r2SCAN+rVV10 gives Zr2TaS6 in C2/m a C44 of 45.5 GPa, a C55 of 32.3 GPa, a C66 of 25.7 GPa, a C15 of 6.2 GPa, a C25 of 10.4 GPa and a C35 of 38.7 GPa.
r2SCAN predicts that yttrium niobate (YNbO4) in P2/c has a C11 of 323 GPa, a C12 of 99.0 GPa, a C13 of 125 GPa, a C22 of 215 GPa, a C23 of 103 GPa and a C33 of 300 GPa.
r2SCAN gives CoTi2Se4 in C2/m a C11 of 121 GPa, a C12 of 38.7 GPa, a C13 of 41.2 GPa, a C22 of 143 GPa, a C23 of 44.0 GPa and a C33 of 129 GPa.
r2SCAN+rVV10 gives C12H8CuN6O7 in C2/c a C46 of -0.2 GPa.
r2SCAN gives LiMnO4 in Cmcm a C44 of 22.9 GPa, a C55 of 27.1 GPa and a C66 of 20.1 GPa.
r2SCAN gives Hf3Ru2Au in P4/mmm a C11 of 329 GPa, a C12 of 99.5 GPa, a C13 of 138 GPa, a C33 of 263 GPa, a C44 of 71.5 GPa and a C66 of 61.4 GPa.
r2SCAN predicts that Sr2RuO5 in Pnma has a C44 of 50.4 GPa, a C55 of 50.9 GPa and a C66 of 39.9 GPa.
r2SCAN predicts that La3Ga3Al8 in Immm has a C44 of 58.6 GPa, a C55 of 50.6 GPa and a C66 of 60.6 GPa.
r2SCAN predicts that CaBiO2Cl in P21/m has a C11 of 58.0 GPa, a C12 of 36.1 GPa, a C13 of 26.7 GPa, a C22 of 105 GPa, a C23 of 48.4 GPa and a C33 of 98.0 GPa.
r2SCAN predicts that lanthanum trihydride (LaH3) in Fm-3m has a C11 of 88.6 GPa, a C12 of 77.5 GPa and a C44 of 85.5 GPa.
r2SCAN predicts that Ho3Pt2Ga9 in Immm has a C11 of 180 GPa, a C12 of 61.9 GPa, a C13 of 66.4 GPa, a C22 of 149 GPa, a C23 of 64.0 GPa and a C33 of 208 GPa.
r2SCAN+rVV10 gives C4H6N10 in P21/c a C46 of 17.2 GPa.
r2SCAN gives BaV2P2 in I4/mmm a C11 of 118 GPa, a C12 of 65.4 GPa, a C13 of 40.2 GPa, a C33 of 131 GPa, a C44 of 46.2 GPa and a C66 of 62.0 GPa.
r2SCAN+U predicts that La5FeRe3O16 in P-1 has a C45 of 3.8 GPa, a C46 of 4.7 GPa and a C56 of 2.6 GPa.
r2SCAN gives Bi5O2S5 in C2/m a C11 of 64.9 GPa, a C12 of 42.6 GPa, a C13 of 19.2 GPa, a C22 of 104 GPa, a C23 of 23.0 GPa and a C33 of 77.5 GPa.
r2SCAN+rVV10 predicts that Ag2HgSiTeSe3 in Cm has a C44 of 18.5 GPa, a C55 of 15.9 GPa, a C66 of 8.1 GPa, a C15 of 2.8 GPa, a C25 of 3.0 GPa and a C35 of 2.7 GPa.
r2SCAN gives V3GaAl in C2/m a C11 of 236 GPa, a C12 of 85.2 GPa, a C13 of 45.8 GPa, a C22 of 246 GPa, a C23 of 13.1 GPa and a C33 of 306 GPa.
r2SCAN+rVV10 gives Ba3SrCa2S6 in C2/m a C11 of 89.1 GPa, a C12 of 28.5 GPa, a C13 of 36.5 GPa, a C22 of 89.0 GPa, a C23 of 36.5 GPa and a C33 of 88.1 GPa.
r2SCAN gives CuGaRhO4 in P4122 a C11 of 319 GPa, a C12 of 152 GPa, a C13 of 142 GPa, a C33 of 184 GPa, a C44 of 68.0 GPa and a C66 of 73.0 GPa.
r2SCAN predicts that BaSrAuGe3 in Fmmm has a C11 of 127 GPa, a C12 of 22.2 GPa, a C13 of 39.3 GPa, a C22 of 88.3 GPa, a C23 of 20.8 GPa and a C33 of 133 GPa.
r2SCAN+U predicts that K2TiF5 in Pnma has a C11 of 64.5 GPa, a C12 of 20.5 GPa, a C13 of 25.6 GPa, a C22 of 98.9 GPa, a C23 of 22.0 GPa and a C33 of 63.5 GPa.
r2SCAN+U predicts that KNi(SeO4)2 in P-1 has a C44 of 20.4 GPa, a C55 of 18.3 GPa, a C66 of 32.6 GPa, a C14 of 2.6 GPa, a C15 of 9.9 GPa and a C16 of -11.8 GPa.
r2SCAN predicts that MgZr4N5 in I4/m has a C16 of 14.7 GPa.
r2SCAN predicts that Sn2P5O15 in Pc has a C46 of -0.5 GPa.